* La3Pt2Si2N3 (#139): r2SCAN elastic constant (C11) 200 GPa, elastic constant (C12) 105 GPa, elastic constant (C13) 114 GPa, elastic constant (C33) 326 GPa, elastic constant (C44) 76.3 GPa, elastic constant (C66) 65.9 GPa